Crystal & Symmetry & Method & Result \\
\hline
Sn$_2$Mg$_3$P$_4$Te & P1 & r2SCANh & cell volume 263.7 Å³; number of atoms in the cell 10 \\
U$_3$CdRb$_2$S$_8$ & R3m & r2SCAN+rVV10 & cell volume (hexagonal axes) 1345 Å³; number of formula units Z 3 \\
Nb6AgPd3 & Amm2 & r2SCAN+SOC & cell volume 339.9 Å³; number of formula units Z 2 \\
dicalcium ferrite (Ca$_2$Fe$_2$O$_5$) & Pnma & r2SCAN0 & cell volume 441.0 Å³; number of atoms in the cell 36 \\
YScIn2N4 & Pm & r2SCAN meta-GGA & cell volume 206.0 Å³; number of atoms in the cell 16 \\
TiAu$_2$MgGe$_2$ & R3m & DFT (PBEsol) & cell volume (hexagonal axes, Z = 3) 339.6 Å³; volume per atom 18.86 Å³ \\
Ga$_4$YSr & F$\bar{4}$3m & r2SCAN meta-GGA & cell volume (Z = 4) 499.4 Å³ \\
Mg3ZrHg5 & I4mm & r2SCAN+rVV10 & cell volume 369.2 Å³; number of formula units Z 2; volume per atom 20.51 Å³ \\